First-principles data

Au-197 Mossbauer data on cubic PdAuZnGa [F-43m] was studied in r2SCAN, where its quadrupole splitting (Au) equals 0.00 mm/s.

Au-197 Mossbauer data on cubic AuInSn [F-43m] was studied in r2SCAN, where its quadrupole splitting (Au) equals 0.00 mm/s.

Au-197 Mossbauer data on cubic AuZnAl [F-43m] was studied in r2SCAN, where its quadrupole splitting (Au) equals 0.00 mm/s.

Au-197 Mossbauer data on cubic Ca3AuO [Pm-3m] was studied in r2SCAN, where its quadrupole splitting (Au) equals 0.00 mm/s.